First-principles data

r²SCAN+U gives Ca₂VO₄ (space group Cmce, #64) a maximum atomic magnetic moment μ_max of 0.75 μ_B, a volume magnetization μ0M of 0.00 T and an energy of the lowest non-ferromagnetic order relative to the ferromagnetic state of -41 meV per magnetic atom. r²SCAN+U predicts that KCoO₂ (space group P4₁2₁2, #92) has a maximum atomic magnetic moment μ_max of 2.70 μ_B, a volume magnetization μ0M of 0.00 T and an energy of the lowest non-ferromagnetic order relative to the ferromagnetic state of -238.3 meV per magnetic atom. r²SCAN+U predicts that Sr2CrO4Cl (space group Pbcm) (remark: the magnetic order is undecided) has a maximum atomic magnetic moment μ_max of 0.77 μ_B, a volume magnetization μ0M of 0.08 T and an energy of the lowest non-ferromagnetic order relative to the ferromagnetic state of 0.0 meV per magnetic atom. r²SCAN+U gives PbLa2MnO6 (space group R3) a maximum atomic magnetic moment μ_max of 4.11 μ_B, a volume magnetization μ0M of 0.00 T and an energy of the lowest non-ferromagnetic order relative to the ferromagnetic state of -35 meV per magnetic atom. r²SCAN+U predicts that BiNi₂BP₂O₁₀ (space group P2₁/m, #11) has a maximum atomic magnetic moment μ_max of 1.73 μ_B, a volume magnetization μ0M of 0.00 T and an energy of the lowest non-ferromagnetic order relative to the ferromagnetic state of -2 meV per magnetic atom. PBE gives RbMnCrF₆ (space group F4̄3m, #216) a maximum atomic magnetic moment μ_max of 4.14 μ_B, a volume magnetization μ0M of 0.68 T and an energy of the lowest non-ferromagnetic order relative to the ferromagnetic state of 13 meV per magnetic atom. r²SCAN+rVV10 predicts that K₂NbCl₆ (space group P4/mnc, #128) (remark: the magnetic order is undecided) has a maximum atomic magnetic moment μ_max of 0.63 μ_B, a volume magnetization μ0M of 0.05 T and an energy of the lowest non-ferromagnetic order relative to the ferromagnetic state of 0.0 meV per magnetic atom. r2SCAN predicts that U₄Os₇Ge₆ (space group Im3̄m, #229) has a maximum atomic magnetic moment μ_max of 1.82 μ_B, a volume magnetization μ0M of 0.29 T, an abs((N_↑ − N_↓)/(N_↑ + N_↓)) at EF of 63 % and an energy of the lowest non-ferromagnetic order relative to the ferromagnetic state of 33 meV per magnetic atom. r2SCAN gives Fe₂Co (space group I4/mmm, #139) a maximum atomic magnetic moment μ_max of 2.94 μ_B, a volume magnetization μ0M of 2.51 T, an abs((N_↑ − N_↓)/(N_↑ + N_↓)) at EF of 14 % and an energy of the lowest non-ferromagnetic order relative to the ferromagnetic state of 279 meV per magnetic atom. As measured, Fe2Co (phase not stated) has a saturation magnetisation of 2.43 T (298 K, saturation induction, approximate composition). r2SCAN gives MnFe₃B (space group Cmcm, #63) a maximum atomic magnetic moment μ_max of 3.14 μ_B, a volume magnetization μ0M of 2.26 T, an abs((N_↑ − N_↓)/(N_↑ + N_↓)) at EF of 41 % and an energy of the lowest non-ferromagnetic order relative to the ferromagnetic state of 36 meV per magnetic atom. r²SCAN+rVV10 predicts that Ba₂CuUO₆ (space group I4/m, #87) has a maximum atomic magnetic moment μ_max of 0.65 μ_B, a volume magnetization μ0M of 0.00 T and an energy of the lowest non-ferromagnetic order relative to the ferromagnetic state of -2 meV per magnetic atom. r2SCAN predicts that GdWH₈ (space group I4mm, #107) has a maximum atomic magnetic moment μ_max of 6.95 μ_B, a volume magnetization μ0M of 1.08 T and an energy of the lowest non-ferromagnetic order relative to the ferromagnetic state of 4.5 meV per magnetic atom. r2SCAN predicts that matlockite-type EuBrF (remark: the magnetic order is undecided) has a maximum atomic magnetic moment μ_max of 6.78 μ_B, a volume magnetization μ0M of 1.26 T and an energy of the lowest non-ferromagnetic order relative to the ferromagnetic state of 0.0 meV per magnetic atom. r2SCAN gives MnHfN₂ (space group I4₁/amd, #141) a maximum atomic magnetic moment μ_max of 3.87 μ_B, a volume magnetization μ0M of 1.16 T, an abs((N_↑ − N_↓)/(N_↑ + N_↓)) at EF of 6 % and an energy of the lowest non-ferromagnetic order relative to the ferromagnetic state of 13.4 meV per magnetic atom. r²SCAN+rVV10 gives VFe₃Ni₄ (space group Cmmm, #65) a maximum atomic magnetic moment μ_max of 2.96 μ_B, a volume magnetization μ0M of 1.26 T, an abs((N_↑ − N_↓)/(N_↑ + N_↓)) at EF of 25 % and an energy of the lowest non-ferromagnetic order relative to the ferromagnetic state of 40.4 meV per magnetic atom. r²SCAN+U predicts that FeSiF₆ (space group P1̄, #2) (remark: the magnetic order is undecided) has a maximum atomic magnetic moment μ_max of 3.52 μ_B, a volume magnetization μ0M of 0.00 T and an energy of the lowest non-ferromagnetic order relative to the ferromagnetic state of -0.4 meV per magnetic atom.